Computed values

M05-2X run on NaAuBaTeSe (P2, #3), ε_[010] = -1.6%, uniaxial finished: calculated band gap Eg = 5.02 eV
N12 run on half-Heusler HfRhBi finished: frequency of the lowest Γ-point optical mode (negative values denote imaginary frequencies) = 139.8 cm⁻¹
DFT (r2SCAN) run on Ca2Al2SiO7 (P2_1, #4) finished: calculated band gap Eg = 5.11 eV [experimental value: Ca2Al2SiO7 (tetragonal, P-421m): optical gap = 5.74 eV (powder, host absorption edge, undoped, diffuse reflectance)]
r²SCAN + SOC run on Ba2RuH6 (Fm-3m, #225), free holes (remark: The holes are so heavy that they may hop rather than move in bands, which the calculation assumes) finished: Seebeck coefficient at 900 K and a carrier concentration of 1e+18 cm⁻³ = 892 μV K⁻¹, Seebeck coefficient at 900 K and a carrier concentration of 1e+19 cm⁻³ = 693 μV K⁻¹, Seebeck coefficient at 900 K and a carrier concentration of 1e+20 cm⁻³ = 495 μV K⁻¹, Seebeck coefficient at 900 K and a carrier concentration of 1e+21 cm⁻³ = 298 μV K⁻¹
DFT (LDA) run on V2CrMo (P4/mmm) finished: D(E) averaged from about 0.2 eV below to about 0.2 eV above EF = 0.749 states/eV per atom, Fermi-surface average of vF = 5.679 10⁵ m/s, Voigt–Reuss–Hill shear modulus = 78.28 GPa, E_VRH = 213.1 GPa, elastic modulus C11 = 354.2 GPa, elastic modulus C12 = 248.7 GPa
rev-vdW-DF2 run on Zr2TiVTe8 (C2/m, #12) finished: E_f = -0.69 eV atom⁻¹
DFT (r2SCAN) run on Li3AlSiO5 (Pna2_1, #33), at T = 300 K finished: lattice thermal conductivity κL = 14 W/(m K), monoisotopic lattice thermal conductivity = 14 W/(m K), lattice thermal conductivity including grain-boundary scattering (100 nm grains) = 8.3 W/(m K), thermal diffusivity α (lattice only) = 5.2 mm²/s, volumetric heat capacity at constant volume = 2.75 MJ/(m³ K), heat-capacity-weighted anharmonic linewidth (% of frequency) = 1.0
DFT (r2SCAN) run on RbNbB2O6 (Pmn2_1, #31) finished: refractive index for light polarized along the a axis = 1.777, refractive index nb (E ∥ b) = 1.755, refractive index for light polarized along the c axis = 1.802 [experimental value: RbNbB2O6 (phase not stated): refractive index = 1.802 (at 589 nm, greatest principal value), refractive index = 1.777 (at 589 nm, middle principal value)]